Computed values

We ran r2SCAN, from the Fermi surface on Ta4NiGe (P4/mcc) and found that its average plasma frequency is 2.48 eV.

When tetragonal Ni3YKAs3O (P4/nmm, #129) is calculated with r2SCAN, from the Fermi surface, the average plasma frequency is 4.33 eV.

When rhombohedral V7Nb6 (R-3m, #166) is calculated with PBE, from the Fermi surface, the average plasma frequency is 2.62 eV.

When tetragonal TaTe4 (P4/mcc, #124) is calculated with r2SCAN, from the Fermi surface, the average plasma frequency is 2.37 eV.

When tetragonal Ru2SrSi2 (I4/mmm, #139) is calculated with r2SCAN, from the Fermi surface, the average plasma frequency is 2.96 eV.

When hexagonal Ir3LaB2 (P6/mmm, #191) is calculated with r2SCAN+rVV10, from the Fermi surface, the average plasma frequency is 3.93 eV.

When trigonal Hg4Ca3Po (P-3m1, #164) is calculated with r2SCAN, from the Fermi surface, the average plasma frequency is 3.13 eV.

We ran r2SCAN, from the Fermi surface on nickelphosphide (Ni3P) and found that its average plasma frequency is 2.61 eV.

We ran r2SCAN, from the Fermi surface on tetragonal Hf2ScSi2 (P4/mbm, #127) and found that its average plasma frequency is 2.78 eV.

When trigonal SnSiP (P-3m1, #164) is calculated with r2SCAN, from the Fermi surface, the average plasma frequency is 4.40 eV.

We ran r2SCAN+rVV10, from the Fermi surface on orthorhombic IrLu3 (Pnma, #62) and found that its average plasma frequency is 2.18 eV.

When rhombohedral RhPtTe2 (R3m, #160) is calculated with r2SCAN+rVV10, from the Fermi surface, the average plasma frequency is 5.98 eV.

When PdGa5 (I4/mcm) is calculated with r2SCAN+rVV10, from the Fermi surface, the average plasma frequency is 5.11 eV.

We ran r2SCAN, from the Fermi surface on orthorhombic PdCaLiGe (Pnma, #62) and found that its average plasma frequency is 3.28 eV.

When orthorhombic Ga4NiY (Cmcm, #63) is calculated with r2SCAN, from the Fermi surface, the average plasma frequency is 4.79 eV.

When orthorhombic RhYSi2 (Immm, #71) is calculated with r2SCAN, from the Fermi surface, the average plasma frequency is 3.26 eV.